Simulation summary

Q: What does HSE06 give for ordered Al0.5Ga0.5P (space group Pmn21, No. 31) (remark: doubtful: it includes the strain energy of another functional's geometry)?
A: The energy of mixing from AlP and GaP in the P42/mnm structure is 2.987 meV/atom.